Calculated properties

Task: estimate the MACE-MPA-0 (machine-learned potential) result for Nb substituting for Mo in TaWMo2Se8 (space group Imm2) (1 in 4) (remark: doubtful: it includes the strain energy of another functional's geometry).
Answer: substitutional energy -0.37 eV